La2ZnHg5Si2 (space group Amm2) by SevenNet-0 (machine-learned potential) => volume of the unit cell 478.7 Å³, number of formula units Z 2
Ti3O5 (space group C2/m) by PET-OMat-S (machine-learned potential) => volume of the unit cell 355.0 Å³, number of atoms in the cell 32
beta-brass (CuZn) (space group Pm-3m) by revPBE => volume of the unit cell (Z = 1) 26.74 Å³, volume per atom 13.37 Å³
K2Li2TiTe4 (space group C222) by SevenNet-0 (machine-learned potential) => volume of the unit cell 611.5 Å³, number of formula units Z 2
W3Si5Ge (space group C2) by r2SCAN => volume of the unit cell (Z = 2) 245.1 Å³
NaBeN (space group P4/nmm) by r2SCAN => volume of the unit cell 56.82 Å³, number of formula units Z 2
TaAs2 (space group C2/m) by PBE => volume of the unit cell (Z = 4) 220.1 Å³
KNaCu4Te4 (space group P63/mmc) by r2SCAN => volume of the unit cell 498.8 Å³, number of formula units Z 2